Simulation summary

According to DFT-r2SCAN, GeRuO4 (#63) has a unit-cell volume of 278.6 Å³, a number of formula units Z of 4 and a volume per atom of 11.61 Å³.

At the DFT-PBEsol level, YGa2 (P6/mmm) shows a unit-cell volume (3 atoms) of 60.66 Å³.

According to vdW-DF-cx, KBaTeBr (#156) has a unit-cell volume (8 atoms) of 325.7 Å³.

According to DFT-r2SCAN, Sm5Si3C (#193) has a unit-cell volume (18 atoms) of 431.1 Å³.

At the rev-vdW-DF2 level, WSeS (P-3m1) shows a unit-cell volume of 115.7 Å³ and a number of atoms in the cell of 6.

According to DFT-PBEsol, ScPd4ZnIn2 (#71) has a unit-cell volume of 520.1 Å³, a number of formula units Z of 4 and a volume per atom of 16.25 Å³.

At the DFT-r2SCAN level, Rb5TlO4 (#11) shows a unit-cell volume of 446.6 Å³, a number of atoms in the cell of 20 and a volume per atom of 22.33 Å³.

At the rev-vdW-DF2 level, tetragonal BiOI shows a unit-cell volume of 148.4 Å³ and a number of formula units Z of 2.

At the DFT-PBEsol level, natroxalate (NaCO2) shows a unit-cell volume of 189.6 Å³ and a number of formula units Z of 4.

At the r2SCAN+rVV10 level, Li2Ge4Te5 (P-3m1) shows a unit-cell volume of 277.8 Å³ and a number of formula units Z of 1.

At the DFT-r2SCAN level, Cu2CdGeSeTe3 (#8) shows a unit-cell volume of 435.5 Å³ and a number of formula units Z of 2.

According to r2SCAN+U+rVV10, FeScSb2O6 (#1) has a unit-cell volume of 427.5 Å³ and a number of formula units Z of 3.